Compound & Symmetry & Functional & ε″ (interband, 0.5 eV) & ε″ (interband, 0.75 eV) & ε″ (interband, 1 eV) & ε″ (interband, 1.25 eV) & ε″ (interband, 1.5 eV) & ε″ (interband, 2 eV) \\
\hline
Ga$_{3}$Mn$_{4}$V & P4/mmm & r²SCAN & 49 & 30 & 24 & 27 & 26 & 20 \\